{"formula": "orthorhombic PtSi", "sg": "Pnma", "xc": "HISS", "cell volume V [Å³]": 118.0, "number of formula units Z": 4}
{"formula": "CsCl-type CsI", "sg": "Pm-3m", "xc": "LDA", "conventional cell volume (Z = 1) [Å³]": 84.92}
{"formula": "Bi3SbTl4", "sg": "P-43m", "xc": "LDA", "cell volume [Å³]": 300.5, "number of atoms in the cell": 8}
{"formula": "Cu4MgP2", "sg": "P4_2/mnm", "xc": "SevenNet-0 (machine-learned potential)", "volume of the unit cell [Å³]": 189.3, "number of atoms in the cell": 14, "volume per atom [Å³]": 13.52}
{"formula": "tetragonal SrSnO3", "sg": "I4/mcm", "xc": "r²SCAN", "unit-cell volume [Å³]": 265.0, "number of atoms in the cell": 20, "volume per atom [Å³]": 13.25}
{"formula": "Hf3NTa", "sg": "Pm-3m", "xc": "rev-vdW-DF2", "conventional cell volume [Å³]": 86.48, "number of formula units Z": 1, "volume per atom [Å³]": 17.30}
{"formula": "Ba2Bi2Mn3O2", "sg": "I4/mmm", "xc": "r²SCAN", "volume of the conventional unit cell (Z = 2) [Å³]": 410.6}
{"formula": "C16H12N2ClF", "sg": "P-1", "xc": "HSE06+D3", "cell volume V (64 atoms) [Å³]": 662.4}
{"formula": "HfTiBi", "sg": "Pnma", "xc": "PET-OMAD-S (machine-learned potential)", "cell volume [Å³]": 249.8, "number of atoms in the cell": 12, "volume per atom [Å³]": 20.82}
{"formula": "CdZnTe2", "sg": "R3m", "xc": "GGA-PBEsol", "cell volume V (hexagonal axes) [Å³]": 369.5, "number of atoms in the cell": 12}
{"formula": "Al5AsP4", "sg": "Imm2", "xc": "GFN1-xTB (tight binding)", "cell volume [Å³]": 429.1, "number of atoms in the cell": 20}
{"formula": "MgSb2Si", "sg": "Pna2_1", "xc": "GGA-PBE", "cell volume (16 atoms) [Å³]": 496.2}